DFT results

r2SCAN predicts that the point defect Vac$_\text{O}^{0}$ in La$_2$(SO$_4$)$_3$ (lanthanum(III) sulfate) (space group R$\bar{3}$c, #167) (O-rich growth conditions) has a defect formation enthalpy ΔH$_f$ of 3.10 eV. r2SCAN predicts that Bi1 O6 Sc1 Te1 (space group P$\bar{3}$1c, #163) (for T = 600 K) has a 100 × F$_{cubic}$/F$_{harmonic}$ at classical thermal displacements of 20, a four-phonon share of heat-carrying phonon scattering in per cent of 15 and a percentage of κ$_{lat}$ carried by phonon coherences of 28. LDA gives ScZr2Au3Al3 (space group Amm2) (+2% biaxial strain in the (001) plane, other dimensions held) a computed band gap of 0.00 eV. MS-B86bl predicts that In2 Rh1 (space group Cmc2$_1$, #36) (remark: doubtful: it includes the strain energy of another functional's geometry) has a formation energy per atom of -0.30 eV/atom.